crystal, space group, case, theory, remark, result
MgPtF6, R-3, holes, r2SCAN with spin–orbit coupling, "The holes are so heavy that they may hop rather than move in bands, which the calculation assumes", Seebeck coefficient at 300 K (doping 1e+18 per cm³) 846 μV/K; Seebeck coefficient at 300 K (doping 1e+19 per cm³) 648 μV/K; Seebeck coefficient at 300 K (doping 1e+20 per cm³) 449 μV/K; Seebeck coefficient at 300 K (doping 1e+21 per cm³) 248 μV/K
InGa2BSb4, R3m, at 1 GPa, HSE06, -, computed band gap 0.00 eV
olivine-type BeAl2O4, -, at 300 kelvin, r²SCAN, -, lattice thermal conductivity within one 100 nm grain (a) 13 W/(m K); lattice thermal conductivity within one 100 nm grain (b) 20 W/(m K); lattice thermal conductivity within one 100 nm grain (c) 19 W/(m K)
SrCuGa2, R-3m, -, r²SCAN, -, bulk modulus 58 GPa
Hf0.6Ti0.4O2/GaN heterojunction, -, -, r²SCAN, a learned potential made the glass, insulator density 6.734 g/cm³; insulator's optical permittivity 4.366
C18H15Cl3PSb, P-1, -, r2SCAN with spin–orbit coupling, -, valence spin splitting 0.00 meV; valence spin splitting coefficient α 0.00 eV Å; conduction spin splitting 0.00 meV; conduction spin splitting coefficient α 0.00 eV Å
Sr2CaAgN, P4/mmm, -, r2SCAN+rVV10, -, quadrupole coupling size (Ca) 11.6 MHz; highest NQR line (Ca) 2.50 MHz; field gradient Vzz (Ag) 2.52 ×10²¹ V/m²; field gradient's asymmetry (Ag) 0.00; field gradient Vzz (N) -0.20 ×10²¹ V/m²; field gradient's asymmetry (N) 0.00
AuVO4, Cc, -, r2SCAN+rVV10, -, energy above hull 137 meV/atom; cohesive energy 4.75 eV/atom; density 5.77 g/cm³; formation energy with spin-orbit coupling -1.412 eV/atom